{"formula": "IrPt₂O₆", "sg": "P3̄m1, No. 164", "xc": "DFT-r2SCAN", "unit cell volume [Å³]": 108.5, "number of formula units Z": 1}
{"formula": "Nb₃S₄", "sg": "P6₃/m, No. 176", "xc": "DFT-PBE", "unit cell volume [Å³]": 272.2, "number of atoms in the cell": 14, "volume per atom [Å³]": 19.45}